[r²SCAN] NiSi(010)/Si(001) junction with W replacing Ni at the interface, 1.69·10¹⁴ at./cm² (remark: an idealized interface; this method failed its lab check): E(solute at interface) − E(solute in bulk NiSi) = -0.61 eV, dopant-induced shift of the electron Schottky barrier = 0.04 eV
[r²SCAN] antimony occupying Ge or Si lattice sites at the interface of germanium on (110)-oriented silicon, 0.8·10¹⁴ at./cm²: interfacial segregation energy (Si bulk reference) = 0.00 eV, interfacial segregation energy (Ge bulk reference) = 0.00 eV
[r²SCAN] substitutional Sb on Ge or Si sites at the Si0.75Ge0.25/Si(110) interface, 1.19·10¹⁴ at./cm² (remark: the alloy is an ordered stand-in): interfacial segregation energy (Si bulk reference) = -0.01 eV, E(solute at interface) − E(solute in bulk Si0.75Ge0.25) = 0.00 eV, relative solute energy in bulk Si0.75Ge0.25 (solute in bulk Si taken as zero) = -0.01 eV
[r²SCAN] Si→As substitution at the Ti5Si3(0001)/Si(111) junction interface, 0.65·10¹⁴ at./cm² (remark: another sort of site lies lower; the contact is strongly strained; the reference site may not be converged; an idealized interface; this method failed its lab check): interfacial segregation energy (Si bulk reference) = -1.20 eV, E(solute at interface) − E(solute in bulk Ti5Si3) = -0.19 eV
[HSE] Si in place of Ga at the interface of Al(001) on GaAs(001), ending in As, 1.56×10¹⁴ per cm² (remark: the reference site may not be converged; an idealized interface; the same calculation in r2SCAN failed its lab check on Si and Ge): E(solute at interface) − E(solute in bulk GaAs) = -0.81 eV
[HSE] Ge→P substitution at the TiGe2(010)/Ge(001) junction interface, 1.24·10¹⁴ at./cm² (remark: the contact is strongly strained; the reference site may not be converged; an idealized interface; the same calculation in r2SCAN failed its lab check): interfacial segregation energy (Ge bulk reference) = -1.51 eV, E(solute at interface) − E(solute in bulk TiGe2) = -0.45 eV, relative solute energy in bulk TiGe2 (solute in bulk Ge taken as zero) = -1.06 eV